Simulation summary

* Sn4SbTe2Se (space group P2/m), 121Sb Mössbauer spectrum: r²SCAN+rVV10 Sb Mössbauer isomer shift with respect to InSb -0.59 mm/s, nuclear quadrupole coupling constant of antimony -1.44 mm/s, EFG tensor eigenvalue Vzz for Sb 3.27 ×10²¹ V/m², asymmetry parameter of the electric field gradient at Sb 0.29
* Zr2Rh2In (space group P4/mbm): DFT (r2SCAN) EFG tensor eigenvalue Vzz for In 9.35 ×10²¹ V/m², asymmetry parameter of the electric field gradient at In 0.00, magnitude of e²qQ/h at the In site 175 MHz, position of the highest-frequency peak in the indium NQR spectrum 29.1 MHz
* InGaZnO4 (space group P2/m), N_O-F_i, ordered alloy phase: hybrid DFT (HSE06) (remark: N_O–F_i(0) can rearrange into a lower defect; the host may rearrange around N_O–F_i(0); N_O–F_i can rearrange into a lower defect) total magnetic moment in charge state 0 0 μ_B
* cuprite (Cu2O), Cl_O-Zn_Cu: DFT (r2SCAN) (remark: the host may rearrange around Cl_O–Zn_Cu(-1); the host may rearrange around Cl_O(-1)) binding energy Eb for Cl_O (q = -1) + Zn_Cu (q = 0) ⇌ (Cl_O-Zn_Cu) (q = -1) (energy cost of separating the pair) 0.78 eV
* Sr2Se3 (space group P-1): hybrid DFT (HSE06) calculated minimum direct band gap 1.943 eV, arithmetic mean of the Voigt and Reuss shear moduli 17.23 GPa, Hill Young's modulus EH 45.36 GPa, Poisson's ratio (Hill) 0.316, vL (polycrystal) 3.755 km s⁻¹, aggregate shear-wave velocity VS 1.947 km s⁻¹
* MgSc2HfO6 (space group R-3): RPA@r²SCAN ΔEf -3.6 eV atom⁻¹
* LaCo2Si2 (space group I4/mmm), lattice fixed to that of LaOs2Si2: DFT (r2SCAN) bulk resistivity × MFP, directional mean 13.31 10⁻¹⁶ Ω m², ρ0λ within the basal plane 13.87 10⁻¹⁶ Ω m², ρλ product along [001] 12.31 10⁻¹⁶ Ω m²
* Mg3RhAl3Si2 (space group P31m), neutral point defect v_Si, 54-atom supercell, referenced to the pure elements: SevenNet-l3i5 (machine-learned potential) E_form 0.8 eV
* HfTa4Ir5 (space group P4/mmm): DFT (r2SCAN) nearest-neighbour bond length d(Ta–Ir) 2.77 Å, nearest-neighbour bond length d(Hf–Ir) 2.84 Å
* Ba2CaSi2O6 (space group R-3m): DFT (r2SCAN) ΔE_hull 108 meV/atom, energy of cohesion 5.99 eV atom⁻¹, volumetric mass density 4.28 g cm⁻³
* Na3Np4O12 (space group R-3): r²SCAN+U 6d orbital population per Np atom (occupied states) 1.6, mean energy of the filled neptunium 6d states measured from the valence band edge -3.83 eV, 5f orbital population per Np atom (occupied states) 3.6, mean energy of the filled neptunium 5f states measured from the valence band edge -1.65 eV, 2p orbital population per O atom (occupied states) 4.6, mean energy of the filled oxygen 2p states measured from the valence band edge -2.86 eV
* Ag6Br5F (space group P3m1): r²SCAN+rVV10 Bader partial charge averaged over Ag sites 0.48 e, Bader partial charge averaged over Br sites -0.43 e, Bader partial charge averaged over F sites -0.75 e
* In2CrVO6 (space group R3): r²SCAN+U bulk-to-shear modulus ratio 2.96, longitudinal sound velocity 6.66 km s⁻¹, sound velocity vT (shear mode) 3.21 km s⁻¹, average speed of sound 3.61 km s⁻¹, Debye characteristic temperature 481 K, minimum lattice contribution to the thermal conductivity 1.5 W/mK
* CaBi2RhO6 (space group P21/c): DFT (r2SCAN) magnetization 0.085 T, Fermi-level spin polarization -96 %
* Pb6(Te2O6)(TeO3)2Br4 (space group C2/m): r²SCAN shifted to the HSE06 gap long-wavelength index of refraction 2.22, high-frequency dielectric constant 4.91, refractive index at a wavelength of 589 nm 2.31, long-wavelength birefringence 0.119, birefringence at a wavelength of 589 nm 0.130, Abbe no. 19
* Ba2Sr3Al9 (space group R-3m): DFT (r2SCAN) G-modulus 31.6 GPa, elastic modulus 75.9 GPa, Poisson's ratio σ 0.20, volumetric mass density 3.51 g cm⁻³, B 42.5 GPa, Ranganathan–Ostoja-Starzewski anisotropy index 0.28